{"compound": "Ti4GaSiN2", "space_group": "P-6m2", "method": "r2SCAN", "interband ε2 (0.5 eV)": 60, "interband ε2 (0.75 eV)": 48, "interband ε2 (1 eV)": 36, "interband ε2 (1.25 eV)": 27, "interband ε2 (1.5 eV)": 23, "interband ε2 (2 eV)": 19}